Computed values

Task: estimate the r2SCAN result for BaIn2O4 [Pnma].
Answer: B/G 2.20, P-wave velocity V_P 5.57 km/s, transverse elastic wave velocity v_t 2.96 km/s, mean sound velocity v_m 3.31 km/s, Debye characteristic temperature 407 K and κ_L,min 1.1 W/(m K)

Task: estimate the r2SCAN result for tetragonal ordered Ta0.75Nb0.25Mo [P4/mmm] (remark: metallic, and in good metals electrons carry most of the heat).
Answer: B/G 2.98, P-wave velocity V_P 5.20 km/s, transverse elastic wave velocity v_t 2.50 km/s, mean sound velocity v_m 2.81 km/s, Debye characteristic temperature 328 K and κ_L,min 0.87 W/(m K)

Q: What does r2SCAN+rVV10 give for 2H-NbSe2 [P63/mmc] (remark: metallic, and in good metals electrons carry most of the heat)?
A: The B/G is 1.65, the P-wave velocity V_P is 3.60 km/s, the transverse elastic wave velocity v_t is 2.08 km/s, the mean sound velocity v_m is 2.31 km/s, the Debye characteristic temperature is 245 K and the κ_L,min is 0.55 W/(m K).
Experiment gives it a Debye temperature of 210 K.

Task: estimate the r2SCAN result for tetragonal La2ScRh4P3 [P-4m2] (remark: metallic, and in good metals electrons carry most of the heat).
Answer: B/G 2.80, P-wave velocity V_P 5.23 km/s, transverse elastic wave velocity v_t 2.57 km/s, mean sound velocity v_m 2.89 km/s, Debye characteristic temperature 330 K and κ_L,min 0.85 W/(m K)

Q: What does r2SCAN give for tetragonal Ni4IrZn5 [P4/mmm] (remark: metallic, and in good metals electrons carry most of the heat)?
A: The B/G is 3.21, the P-wave velocity V_P is 4.94 km/s, the transverse elastic wave velocity v_t is 2.32 km/s, the mean sound velocity v_m is 2.61 km/s, the Debye characteristic temperature is 340 K and the κ_L,min is 1.0 W/(m K).

Task: estimate the r2SCAN result for Sc4Pt2Zn3 [P-3m1] (remark: metallic, and in good metals electrons carry most of the heat).
Answer: B/G 2.79, P-wave velocity V_P 4.34 km/s, transverse elastic wave velocity v_t 2.13 km/s, mean sound velocity v_m 2.40 km/s, Debye characteristic temperature 272 K and κ_L,min 0.70 W/(m K)

Q: What does r2SCAN+rVV10 give for tetragonal TmOI (thulium oxide iodide) [P4/nmm]?
A: The B/G is 1.47, the P-wave velocity V_P is 3.17 km/s, the transverse elastic wave velocity v_t is 1.89 km/s, the mean sound velocity v_m is 2.09 km/s, the Debye characteristic temperature is 220 K and the κ_L,min is 0.48 W/(m K).

Task: estimate the r2SCAN result for SrRhPdGa2 [I-4m2] (remark: metallic, and in good metals electrons carry most of the heat).
Answer: B/G 1.89, P-wave velocity V_P 4.23 km/s, transverse elastic wave velocity v_t 2.36 km/s, mean sound velocity v_m 2.62 km/s, Debye characteristic temperature 290 K and κ_L,min 0.69 W/(m K)

Q: What does r2SCAN+U give for monoclinic Mg3FeAl12Si4O24(BO3)4 [Pm]?
A: The B/G is 1.79, the P-wave velocity V_P is 9.48 km/s, the transverse elastic wave velocity v_t is 5.36 km/s, the mean sound velocity v_m is 5.96 km/s, the Debye characteristic temperature is 800 K and the κ_L,min is 2.3 W/(m K).

Q: What does r2SCAN+rVV10 give for rhombohedral SnSb3 [R-3m] (remark: metallic, and in good metals electrons carry most of the heat)?
A: The B/G is 1.69, the P-wave velocity V_P is 3.03 km/s, the transverse elastic wave velocity v_t is 1.74 km/s, the mean sound velocity v_m is 1.94 km/s, the Debye characteristic temperature is 186 K and the κ_L,min is 0.38 W/(m K).

Q: What does r2SCAN give for orthorhombic Nb5In [Cmmm] (remark: metallic, and in good metals electrons carry most of the heat)?
A: The B/G is 2.82, the P-wave velocity V_P is 5.25 km/s, the transverse elastic wave velocity v_t is 2.58 km/s, the mean sound velocity v_m is 2.89 km/s, the Debye characteristic temperature is 326 K and the κ_L,min is 0.83 W/(m K).

Q: What does r2SCAN give for cubic Ca3Pb [Pm-3m] (remark: metallic, and in good metals electrons carry most of the heat)?
A: The B/G is 1.03, the P-wave velocity V_P is 4.00 km/s, the transverse elastic wave velocity v_t is 2.60 km/s, the mean sound velocity v_m is 2.85 km/s, the Debye characteristic temperature is 268 K and the κ_L,min is 0.51 W/(m K).